Computed values

At the HSE level, the point defect V$_{Se}$ in Ag$_2$ErTbSe$_4$ in Cmm2 (site 4e at 0 0.3 0.28) (remark: further charges may be stable; 4f levels left out) shows a transition level above valence band (+2/0) of 0.79 eV and a transition level below conduction band (+2/0) of 1.04 eV.

At the HSE level, N on O's site in Ba3(AsO4)2 in R-3m (site 18h at 0.16 0.84 0.57) shows a transition level above valence band (+1/0) of 1.35 eV, a transition level below conduction band (+1/0) of 4.93 eV, a transition level above valence band (0/-1) of 2.78 eV and a transition level below conduction band (0/-1) of 3.50 eV.

According to HSE, the point defect La$_{Si}$ in Si$_{42.86}$N$_{57.14}$ glass (mean over sites) (remark: this method failed its lab check in oxides; a learned potential made the glass; the carrier often lies away from the defect) has a transition level above valence band (0/-1) of 0.82 eV and a transition level below conduction band (0/-1) of 3.39 eV.

At the r²SCAN with HSE06 band edges level, the point defect Lu$_{Na}$ in LuNaS$_2$ in R$\bar{3}$m (remark: further charges may be stable) shows a transition level above valence band (+2/+1) of 3.08 eV, a transition level below conduction band (+2/+1) of 0.20 eV, a transition level above valence band (+1/0) of 3.23 eV and a transition level below conduction band (+1/0) of 0.05 eV.

At the r²SCAN+rVV10 with HSE06 band edges level, the point defect Co$_{Pd}$ in PdBaS$_2$ in Cmcm (remark: further charges may be stable) shows a transition level above valence band (+1/0) of 0.62 eV and a transition level below conduction band (+1/0) of 0.58 eV.

According to HSE, Mg on Cu's site in Cu2HgGeSeS3 in Cm (remark: further charges may be stable) has a transition level above valence band (+1/0) of 0.94 eV and a transition level below conduction band (+1/0) of 0.00 eV.

According to HSE, the point defect Sn$_{In}$ in CuPt-ordered In$_2$AsP (site 3a at 0 0 0) has a transition level above valence band (+1/0) of 0.83 eV and a transition level below conduction band (+1/0) of 0.00 eV.

According to HSE, electrons trapped by the film itself in Ti$_{33.33}$O$_{66.67}$ glass (mean over sites) (remark: this method failed its lab check; a learned potential made the glass) has a transition level above valence band (0/-1) of 3.54 eV, a transition level below conduction band (0/-1) of 0.70 eV, a transition level above valence band (0/-2) of 3.89 eV and a transition level below conduction band (0/-2) of 0.35 eV.

At the HSE level, indium substituting for tin in t-BaF4Sn shows a transition level above valence band (+1/-1) of 2.64 eV and a transition level below conduction band (+1/-1) of 1.77 eV.

At the HSE level, the point defect F$_{Se}$ in Al$_2$CuAgSe$_4$ in I$\bar{4}$2m shows a transition level above valence band (+1/-1) of 1.17 eV and a transition level below conduction band (+1/-1) of 0.57 eV.

According to DD-RSH-CAM, the point defect Li$_{Zn}$ in ZnHgS$_2$ in P$\bar{4}$m2 has a transition level above valence band (+1/-1) of 0.37 eV and a transition level below conduction band (+1/-1) of 1.54 eV.

At the r²SCAN with HSE06 band edges level, interstitial H in RuSe2 in Pa-3 shows a transition level above valence band (+1/0) of 1.25 eV and a transition level below conduction band (+1/0) of 0.01 eV.

According to r²SCAN with HSE06 band edges, Cr on Ge's site in CaGe4O9 in C2 (site 4c at 0.22 0.29 0.32) has a transition level above valence band (+2/+1) of 1.96 eV, a transition level below conduction band (+2/+1) of 3.21 eV, a transition level above valence band (+1/0) of 2.56 eV, a transition level below conduction band (+1/0) of 2.61 eV, a transition level above valence band (0/-1) of 4.22 eV and a transition level below conduction band (0/-1) of 0.95 eV.

According to r²SCAN, the Mg$_{Al}$–Hf$_{Al}$ complex in wurtzite AlN has a transition level above valence band (+1/0) of -0.14 eV and a transition level above valence band (0/-1) of 4.77 eV.

According to r²SCAN+rVV10 with HSE06 band edges, the point defect Mg$_{In}$ in In$_2$SrSe$_4$ in Fddd (site 32h at 0.09 0.0 0.95) (remark: further charges may be stable) has a transition level above valence band (0/-1) of 0.51 eV and a transition level below conduction band (0/-1) of 2.04 eV.

According to DD-RSH-CAM, the point defect Sn$_{Bi}$ in Ca$_2$BiO$_6$As in Cmc2$_1$ has a transition level above valence band (+1/0) of 2.91 eV, a transition level below conduction band (+1/0) of 2.90 eV, a transition level above valence band (0/-1) of 3.29 eV and a transition level below conduction band (0/-1) of 2.52 eV.